First-principles data

1. Ti2Ga on AlSb(001): r2SCAN with HSE06 band edges (remark: this method failed its lab check) electron injection barrier 1.00 eV, hole injection barrier 0.57 eV
2. P4/mmm platinum manganese (110) on P6̄2m CaAgP(101̄0): r2SCAN+rVV10 with HSE06 band edges (remark: this method failed a lab check: a barrier's change between two metals on one substrate) electron injection barrier -0.19 eV, hole injection barrier 0.33 eV
3. Hf₅Ge₃ deposited on 3C-SiC(110): r2SCAN with HSE06 band edges (remark: this method failed its lab check) electron injection barrier 0.78 eV, hole injection barrier 1.44 eV
4. lithium tantalate (101̄0)–titanium nitride (001) interface: r2SCAN+rVV10 with HSE06 band edges electron injection barrier 0.71 eV
5. TiAl on 4H-SiC(0001): r2SCAN with HSE06 band edges (remark: this method failed its lab check) electron injection barrier 0.97 eV, hole injection barrier 2.17 eV
6. monolayer ZrSe3 on Sc(10-10): r2SCAN+rVV10 with HSE06 band edges (remark: the sheet didn't stay whole; this method failed a lab check: a barrier's change between two contacts, against spectra) electron injection barrier 0.0498 eV, hole injection barrier 1.17 eV
7. ZrCu5 on 3C-SiC(001): r2SCAN with HSE06 band edges (remark: this method failed its lab check) electron injection barrier 0.66 eV, hole injection barrier 1.56 eV
8. ML molybdenum disulfide in contact with titanium disulfide: r2SCAN+rVV10 with HSE06 band edges (remark: this method failed a lab check: a barrier's change between two contacts, against spectra) electron injection barrier 1.59 eV, hole injection barrier 0.487 eV
9. P3̄m1 platinum diselenide (0001) on Fm3̄m barium sulfide (100): r2SCAN+rVV10 with HSE06 band edges (remark: this method failed a lab check: a barrier's change between two metals on one substrate) electron injection barrier 2.17 eV, hole injection barrier 0.896 eV
10. PdSi on β-Ga2O3(001): r2SCAN with HSE06 band edges (remark: this method failed its lab check) electron injection barrier 0.49 eV, hole injection barrier 3.69 eV
11. amorphous Ga0.7Hf0.3O1.65 on 4H-SiC: r2SCAN with hybrid band edges (remark: a learned potential made the glass; this method failed a lab check: barrier for electrons) conduction band offset (Ga₀.₇Hf₀.₃O₁.₆₅ minus 4H-SiC) -0.0850 eV
12. P6₃/mmc nickel antimonide (101̄0) on P3̄m1 CaZn₂P₂(101̄1): r2SCAN+rVV10 with HSE06 band edges (remark: this method failed a lab check: a barrier's change between two metals on one substrate) electron injection barrier 1.28 eV, hole injection barrier 0.21 eV
13. ML MoSSe (S side down) in contact with aluminum(110): r2SCAN+rVV10 with HSE06 band edges (remark: this method failed a lab check: a barrier's change between two contacts, against spectra) electron injection barrier 0.277 eV, hole injection barrier 1.67 eV
14. ML zirconium diselenide in contact with Nb₂CS₂: r2SCAN+rVV10 with HSE06 band edges (remark: this method failed a lab check: a barrier's change between two contacts, against spectra) electron injection barrier 0.732 eV, hole injection barrier 0.31 eV
15. La3Se4 on N-terminated diamond(001): r2SCAN with HSE06 band edges (remark: this method failed its lab check) electron injection barrier 3.46 eV, hole injection barrier 1.83 eV
16. Pt on CdS(10-10): r2SCAN with HSE06 band edges (remark: this method failed a lab check: a barrier's change between two contacts on one III–V crystal; this method failed a lab check: a barrier's change between two nitrides or other such compounds on Si or Ge) electron injection barrier 0.45 eV, hole injection barrier 1.71 eV; vs experiment: Pt on CdS: Schottky barrier for electrons = 1.1 eV (300 K, n-type, chemically prepared surface, photoelectric)
17. Im-3m W(110) on Pnma GdAlO3(100): r2SCAN+rVV10 with HSE06 band edges (remark: this method failed a lab check: a barrier's change between two metals on one substrate; 4f levels left out) electron injection barrier 2.77 eV, hole injection barrier 4.07 eV
18. Ta2C on H-terminated diamond(001): r2SCAN with HSE06 band edges (remark: this method failed its lab check) electron injection barrier 4.87 eV, hole injection barrier 0.43 eV
19. Cr on InAs(110): r2SCAN with HSE06 band edges (remark: this method failed a lab check: a barrier's change between two contacts on one III–V crystal; this method failed a lab check: a barrier's change between two nitrides or other such compounds on Si or Ge) electron injection barrier -0.653 eV, hole injection barrier 0.902 eV
20. magnesium oxide (001)–niobium(110) interface: r2SCAN+rVV10 with HSE06 band edges electron injection barrier 2.63 eV
21. indium deposited on Ga₂AsP(001): r2SCAN with HSE06 band edges (remark: this method failed a lab check: a barrier's change between two contacts on one III–V crystal; this method failed a lab check: a barrier's change between two nitrides or other such compounds on Si or Ge) electron injection barrier 1.33 eV, hole injection barrier 0.474 eV
22. PdCu₃ deposited on In₂AsP(110): r2SCAN with HSE06 band edges (remark: this method failed its lab check) electron injection barrier 0.01 eV, hole injection barrier 0.74 eV
23. a-Al₀.₈Ga₀.₂O₁.₅ on a ML molybdenum diselenide substrate: r2SCAN with hybrid band edges (remark: a learned potential made the glass; this method failed its lab check) conduction band offset (Al₀.₈Ga₀.₂O₁.₅ minus MoSe₂) 1.09 eV, valence band offset (barrier for holes from MoSe₂ into Al₀.₈Ga₀.₂O₁.₅) 3.712 eV
24. Fm-3m Ag(110) on R-3m KTbS2(10-14): r2SCAN+rVV10 with HSE06 band edges (remark: this method failed a lab check: a barrier's change between two metals on one substrate; 4f levels left out) electron injection barrier 0.743 eV, hole injection barrier 2.40 eV
25. Cd(0001) on GaPO4(01−12) (berlinite structure): r2SCAN+rVV10 with HSE06 band edges electron injection barrier 2.35 eV
26. palladium monosilicide deposited on silicon(111), with segregated F: r2SCAN with HSE06 band edges (remark: this method failed its lab check) electron injection barrier 0.30 eV, hole injection barrier 0.82 eV
27. trinickel boride deposited on zinc oxide (101̄0): r2SCAN with HSE06 band edges (remark: this method failed its lab check) electron injection barrier -0.05 eV, hole injection barrier 2.55 eV
28. a-Al₀.₆Si₀.₄O₀.₆₈N₀.₆₈ on a 4H-SiC substrate: r2SCAN with hybrid band edges (remark: a learned potential made the glass; this method failed a lab check: barrier for electrons) conduction band offset (Al₀.₆Si₀.₄O₀.₆₈N₀.₆₈ minus 4H-SiC) 1.428 eV
29. ML tin monosulfide in contact with magnesium(0001): r2SCAN+rVV10 with HSE06 band edges (remark: this method failed a lab check: a barrier's change between two contacts, against spectra) electron injection barrier 0.645 eV, hole injection barrier 1.493 eV
30. ErAu2 on Si(001): r2SCAN with HSE06 band edges (remark: this method failed its lab check; 4f levels left out) electron injection barrier -0.01 eV, hole injection barrier 1.13 eV
31. YS on AlGaN2(0001): r2SCAN with HSE06 band edges (remark: this method failed its lab check) electron injection barrier 1.50 eV, hole injection barrier 2.69 eV
32. titanium digermanide deposited on aluminum phosphide (001): r2SCAN with HSE06 band edges (remark: this method failed a lab check: a barrier's change between two contacts on one III–V crystal; this method failed a lab check: a barrier's change between two nitrides or other such compounds on Si or Ge) electron injection barrier 0.441 eV, hole injection barrier 1.82 eV